Task: estimate the r2SCAN result for FrRhF4 (C2/c).
Answer: energy above the convex hull 4 meV atom⁻¹, density ρ 6.54 g/cm³ and formation energy per atom including spin-orbit coupling -2.231 eV/atom